- GaAl2Sb3 (Cc), O on Sb's site, site 4a at 0.12 0.25 0.88: r2SCAN+rVV10 with HSE06 band edges (remark: further charges may be stable) transition level (-/+) above Ev 0.51 eV, transition level (-/+) below Ec 1.08 eV, transition level (3-/-) above Ev 1.30 eV, transition level (3-/-) below Ec 0.29 eV
- DyPS4 (I41/acd, no. 142), Dy-site Ca, site 8a at 0 0.25 0.38: hybrid DFT (HSE06) (remark: further charges may be stable; 4f levels left out) transition level (-/+) above Ev 0.36 eV, transition level (-/+) below Ec 2.84 eV